crystal; space group; case; functional; remark; result
TaSb2; C2/m; -; r2SCAN+rVV10; -; volume 22.5 Å³ per atom
Ta2SrBaO7; Immm; temperature: 300 K; r2SCAN meta-GGA; -; "lattice thermal conductivity within one 100 nm grain (a) 5.1 W/(m K); lattice thermal conductivity within one 100 nm grain (b) 3.9 W/(m K); lattice thermal conductivity within one 100 nm grain (c) 1.3 W/(m K)"
La2I5; P21/m; -; r2SCAN+rVV10; -; "electron mass (along b) 0.95 m_e; electron mass (at 9° from [10−1]) 4.4 m_e; electron mass (at 22° from the normal to the bc plane) 5.3 m_e"
Zr2Y; Cmcm; -; r2SCAN meta-GGA; -; "mean Bader charge (Y) 0.94 e; mean Bader charge (Zr) -0.47 e"
Eu; Cmme; -; r2SCAN meta-GGA; -; net magnetic moment 0.00 μB per atom
(210) NiMg6O8 surface; Fm-3m; without spin polarization; r2SCAN meta-GGA; may be polar; surface energy 1.92 J/m²
CaBa3Ge2O6; P-3m1; -; r2SCAN meta-GGA; has imaginary modes; "electronic permittivity 4.19; ionic permittivity 12.5; refractive index 2.05; birefringence 0.008; reflectance below the gap 0.118; electronic polarisability 26.2 Å³ per formula unit"
a-Ta0.8Ge0.2Ox; -; -; r2SCAN+rVV10; a learned potential made the glass; density 6.90 g/cm³
RhMg4Y; Pmma; -; r2SCAN meta-GGA; -; "unscreened plasma energy of free electrons 3.71 eV; least unscreened plasma energy over polarisations 2.64 eV; lowest plasmon 11.00 eV; plasmonic quality −ε1/ε2 at 633 nm 0.61; sunlight absorbed by an opaque piece 34 %; daylight through a 10 nm film 33 %"
Np3MnRb2S8; R3m; -; r2SCAN+rVV10; -; distance to the next valence band of its spin 0.06 eV
hexagonal GaN; -; Zn-Li pair (ZnGa–LiGa); r2SCAN meta-GGA; -; "binding energy (positive if they attract) (Li_Ga(0) + Zn_Ga(-1) → Li_Ga–Zn_Ga(-1)) 0.20 eV; binding energy (positive if they attract) (Li_Ga(-1) + Zn_Ga(-1) → Li_Ga–Zn_Ga(-2)) -0.14 eV; binding energy (positive if they attract) (Li_Ga(-2) + Zn_Ga(-1) → Li_Ga–Zn_Ga(-3)) -0.97 eV"
orthorhombic BiB3O6; -; B interstitial (B_i); r2SCAN with HSE06 band edges; further charges may be stable; "unpaired electrons (charge +3) 0.00; unpaired electrons (charge +1) 0.00"